Calculated properties

Crystal & Space group & Method & Theoretical E$_g$ [eV] \\
\hline
K4 Na2 O15 Si6 & C2/c & r2SCAN & 4.90 \\
SrSn4Se5 & Immm & HSE06 & 0.49 \\
Fe5 Mn2 O24 Si8 & Pnnm & r²SCAN+U & 1.14 \\
Ru4TeSe7 & R3 & HSE06 & 1.08 \\